Compound, Symmetry, System, Functional, Result, measured
TaTlNa2Te4, "I-42m, #121", -, r2SCAN+rVV10, ρ_calc 5.96 g/cm3; E_coh per atom 3.49 eV per atom, -
VCrRa2O6, "Fm-3m, #225", -, r2SCAN+U, formation energy per atom -2.6 eV per atom, -
LuSn2, Cmcm, -, r2SCAN+rVV10, formation energy per atom -0.6 eV per atom, -
strontium orthogermanate, "Pna2_1, #33", -, "r2SCAN, of the electrons alone, at long wavelengths", RI 1.792; n_max − n_min 0.025, -
Cu2NaF6, "P4_1, #76", -, r²SCAN, maximum magnetic moment on an individual atom 1.05 μB; saturation magnetisation μ_0M_s 0.00 T; energy by which FM order is favored over the best competing order -37 meV per magnetic atom, -
InMnCu2, "Fm-3m, #225", -, r²SCAN, ρ_calc 8.39 g/cm3; E_coh per atom 3.41 eV per atom; Fermi-level density of states 0.34 per eV per atom, density 8.24 g/cm³ (Heusler)
CdBa2Se3, "Pnma, #62", -, r2SCAN+rVV10, ρ_calc 5.56 g/cm3; decomposition energy (negative if stable) -30 meV per atom; E_coh per atom 4.18 eV per atom, -
2H-NbLiS2, -, -, "r2SCAN, of the electrons alone, at long wavelengths", n_max − n_min 1.223; RI 3.405, -
TiTl2S2, "P-3m1, #164", -, r2SCAN+rVV10, magnetization M 0.0 Bohr magnetons per atom, -
tin disulfide, -, "V(S)^{0} defect in a sheet, 36-atom cell", HSE06@PBE, ionization potential 6.2 eV, -
BeThGe, "P-6m2, #187", -, r²SCAN, ρ(300 K) for 8 nm × 8 nm wire from r2SCAN 55.5 uOhm cm, -
CaCdSbBr, P-3m1, -, HSE06+D3, computed min. direct gap 1.70 eV; ρ_calc 5.06 g/cm3; decomposition energy (negative if stable) 36 meV per atom, -